Calculated properties

formula, space group, method, ρλ product along the least favorable axis [×10⁻¹⁶ Ω m²]
La₃Au₄Zn₄, "Immm, no. 71", r²SCAN, 26.6
BaAg₂Zn₅, "Immm, no. 71", r²SCAN, 18.7
MoO₂Te, "P-1, no. 2", r²SCAN+U, 79.9
Ba₂Mg₂Ga, "C2/c, no. 15", r²SCAN, 68.7